| compound | symmetry | case | functional | remark | E_f [eV atom⁻¹] | experimental value |
|---|---|---|---|---|---|---|
| Ra5Pb2Te4 | R-3m | - | optB86b-vdW | - | -1.33 | - |
| SrAlSiN3 | P21 | - | PET-OMAD-S (machine-learned potential) | - | -1.39 | - |
| In4NP2As | C2 | - | PBEsol | - | -0.07 | - |
| yellow InCl | - | - | vdW-DF-cx | - | -0.92 | formation enthalpy = -186.2 kJ/mol (298.15 K) |
| GeSi5C5Sn | P3m1 | - | rMS-RPBEl | - | 0.21 | - |
| BaSrCu2Si4 | Amm2 | 1/1 superlattice | LDA | doubtful: it includes the strain energy of another functional's geometry | -0.37 | - |
| Li6Mg3Zn | P21/m | - | r²SCAN | - | -0.05 | - |
| Ca2Ni4GaP3 | P-4m2 | - | r²SCAN | - | -0.81 | - |